Simulation summary

Within r²SCAN, Ga4SiO4 (I-4) is found to have a minimum optical phonon frequency ω_min at the Γ point (imaginary modes negative) of 124.4 cm^-1, a ⟨ε∞⟩ of 5.230 and a long-wavelength index of refraction (isotropic average) of 2.287. ordered Cd0.25Zn0.75Te (P3m1) was studied in r²SCAN, where its minimum optical phonon frequency ω_min at the Γ point (imaginary modes negative) equals 29.03 cm^-1, its lattice thermal conductivity at room temperature, averaged over x, y and z equals 6.221 W m-1 K-1, its lattice contribution to the thermal conductivity normal to the c axis at room temperature equals 6.878 W m-1 K-1, its lattice contribution to the c-axis thermal conductivity at room temperature equals 4.907 W m-1 K-1 and its orientation-averaged phonon thermal conductivity at room temperature for isotopically pure material equals 6.392 W m-1 K-1.